compound, space group, theory, result
Na2Zn(PO4)(OH), P21/c, r2SCAN shifted to the HSE06 gap, refractive index at long wavelengths 1.56; electronic permittivity 2.43; refractive index at 589 nm 1.57; birefringence at long wavelengths 0.016; birefringence at 589 nm 0.016; Abbe number 65
trigonal KNpF6, "P-31c, no. 163", HSE06, calculated least direct gap 3.57 eV
orthorhombic ScHf2Co, "Pnma, no. 62", r²SCAN, mean interband ε2 from 800 to 2500 nm 38
tetragonal Ba2Sr2As2O, "I4/mmm, no. 139", HSE06, calculated band gap 1.2 eV